Compound, Space group, Functional, Remark, Result
Sn5AgCo4, "P4/mmm, tetragonal", DFT-r2SCAN, doubtful, unit cell volume (Z = 1) 168.5 Å³
YRh2Zn2, P4/mbm, DFT-r2SCAN, -, conventional cell volume (Z = 2) 159.8 Å³; volume per atom 15.98 Å³
Ba2H3I, "P-3m1, trigonal", r²SCAN+rVV10, -, cell volume V (Z = 1) 139.3 Å³
V4TaZr, "F-43m, cubic", DFT-HSE06, -, unit cell volume 369.9 Å³; number of formula units Z 4